Calculated properties

MgPt5Zn2 (I4/mmm); DFT (r2SCAN) (remark: metallic, and in good metals electrons carry most of the heat); bulk-to-shear modulus ratio: 2.88; longitudinal sound velocity: 4.27 km s⁻¹; vt: 2.08 km s⁻¹; average sound speed v_avg: 2.34 km s⁻¹; Debye temperature: 284 K; minimum lattice thermal conductivity: 0.78 W m-1 K-1
Ir5Nb3 (Amm2); DFT (PBEsol); Debye temperature from elastic constants: 403.0 K
Sr3BaI4Br4 (Pm); DFT (r2SCAN); volume: 34.9 Å^3/atom
HgPb2O2F2 (C2/m); DFT (r2SCAN); E_form: -1.58 eV per atom